Calculated properties

Ni6ZnAl8 (space group R-3), Al-site Cu (11-fold site), substituted fraction x = 1/16
functional: r2SCAN+rVV10
DOS within ~0.4 eV of E_F: 0.362 states/eV per atom

TaMoN (space group Cm), C substituting for N, 1 in 12
functional: PBEsol
DOS within ~0.4 eV of E_F: 0.584 states/eV per atom